Computed values

With r²SCAN, we obtain for YbYS3 in Cmcm a unit-cell volume (Z = 4) of 445.8 Å³. With MACE-MPA-0 (machine-learned potential), we obtain for AgCuIn4 in I422, no. 97 a unit cell volume of 261.3 Å³ and a number of formula units Z of 2. With r²SCAN, we obtain for AgZnAl in P3m1 a unit-cell volume (3 atoms) of 47.46 Å³ and a volume per atom of 15.82 Å³. Calculations on Y3RhZn2 in P4/mmm, no. 123 with PBEsol yield a cell volume of 125.9 Å³, a number of formula units Z of 1 and a volume per atom of 20.99 Å³. With r2SCAN+rVV10, we obtain for C2H10CeCl3O3 in P-1, no. 2 a volume of the conventional unit cell of 441.9 Å³ and a number of atoms in the cell of 38. With PBE, we obtain for W3TaO8 in P2/m, no. 10 a conventional cell volume of 137.2 Å³, a number of formula units Z of 1 and a volume per atom of 11.43 Å³. With r2SCAN+rVV10, we obtain for RbCeHgTe3 in Cmcm a unit cell volume of 875.8 Å³ and a number of atoms in the cell of 24. With r2SCAN+rVV10, we obtain for alpha-Ta2C a volume of the conventional unit cell of 41.13 Å³ and a number of atoms in the cell of 3. With PET-OMat-S (machine-learned potential), we obtain for Ni2AgGa in I4/mmm, no. 139 a cell volume V of 105.7 Å³ and a number of atoms in the cell of 8. Calculations on Y2PtAl in Amm2, no. 38 with HSE06 yield a unit cell volume (8 atoms) of 189.8 Å³. With MACE-MPA-0 (machine-learned potential), we obtain for Gd2CoAl4Ge2 in I4/mmm, no. 139 a unit-cell volume of 340.1 Å³ and a number of formula units Z of 2. With SCAN, we obtain for MoGe2 in P6222, no. 180 a unit cell volume (Z = 3) of 133.9 Å³ and a volume per atom of 14.88 Å³. Calculations on YNiAs in P-6m2, no. 187 with HSE06 yield a unit-cell volume (3 atoms) of 54.31 Å³. Calculations on InGaAl4As6 in C222 with PBEsol+D3(BJ) yield a unit cell volume of 554.2 Å³, a number of formula units Z of 2 and a volume per atom of 23.09 Å³. Calculations on In4CN3 in Pm-3m, no. 221 with TPSS yield a volume of the conventional unit cell (Z = 1) of 105.0 Å³. Calculations on B32 LiIn with HSE06+D3 yield a unit cell volume (16 atoms) of 292.3 Å³. With r²SCAN, we obtain for Rb2PuTa3O12 in R-3m, no. 166 a unit-cell volume (hexagonal axes) of 879.7 Å³, a number of formula units Z of 3 and a volume per atom of 16.29 Å³. With r²SCAN, we obtain for Al3BN3Sb in Amm2, no. 38 a cell volume V of 211.1 Å³ and a number of formula units Z of 2. With r2SCANh, we obtain for Sr2SnGe3(PO4)6 in P-1, no. 2 a conventional cell volume (72 atoms) of 884.2 Å³ and a volume per atom of 12.28 Å³. Calculations on KZnAs in F-43m with SevenNet-l3i5 (machine-learned potential) yield a cell volume V (Z = 4) of 330.6 Å³ and a volume per atom of 27.55 Å³. With HSE06, we obtain for HgZn2O3 in Fdd2 a unit-cell volume of 1300 Å³ and a number of atoms in the cell of 96. Calculations on Fr2HCl in R-3m, no. 166 with r2SCAN+rVV10 yield a cell volume (hexagonal axes, 12 atoms) of 461.5 Å³. Calculations on TiPdSi2 in Pmn21, no. 31 with PET-MAD-S 1.6 (machine-learned potential) yield a unit cell volume (Z = 2) of 114.1 Å³. Calculations on Ac4Cu4O4SeS3 in I4mm, no. 107 with r²SCAN yield a unit cell volume (32 atoms) of 591.9 Å³.